DFT results

Within PET-OMat-S (machine-learned potential), Pb2FeNbO6 in Amm2, #38 is found to have a cell volume V (Z = 2) of 274.1 Å³ and a volume per atom of 13.70 Å³.
CGe7 in Pmm2, #25 was studied in PBEsol, where its unit cell volume equals 157.3 Å³, its number of formula units Z equals 1 and its volume per atom equals 19.66 Å³.
NaCl-type terbium monoarsenide was studied in r2SCAN (remark: doubtful: the cell isn't fully relaxed), where its cell volume (Z = 4) equals 198.0 Å³ and its volume per atom equals 24.75 Å³.
Within r2SCAN, ScAu2Ga in P4/mmm, #123 is found to have a unit cell volume (Z = 1) of 73.24 Å³ and a volume per atom of 18.31 Å³.